Calculated properties

DFT (r2SCAN) predicts that Au5Hf3 (P4/mmm) has an imaginary dielectric function ε_2 (interband only) at 3 eV of 14 and an imaginary dielectric function ε_2 (interband only) at 5 eV of 11.
r²SCAN with HSE06 band edges predicts that a substitutional Al impurity at the Zn site in Nb2ZrZnO8 (P2) (at the allowed chemical potentials that minimize its formation energy) (remark: further charges may be stable) has a ΔE_f(q = +1) with the Fermi energy at the VBM of -3.52 eV.
DFT (r2SCAN) gives ZnHfS3O12 (R3c) a zz component of the Zn electric-field-gradient tensor in its principal axis system of 0.22 ×10²¹ V/m², a Zn quadrupolar asymmetry parameter η_Q of 0.00, a modulus of the zinc nuclear quadrupole coupling e²Qq/h of 0.643 MHz, a highest nuclear quadrupole resonance frequency of zinc of 0.193 MHz, a zz component of the Hf electric-field-gradient tensor in its principal axis system of 2.08 ×10²¹ V/m² and a Hf quadrupolar asymmetry parameter η_Q of 0.00.
DFT (r2SCAN) predicts that Co8Fe (I4/mmm) has a modulus of elasticity in shear of 81.2 GPa, a Young's modulus E of 215 GPa, a Poisson's ratio of 0.33, a density of 8.88 g/cc, an inverse volume compressibility of 205 GPa and a universal anisotropy index (5G_V/G_R + K_V/K_R − 6) of 2.5.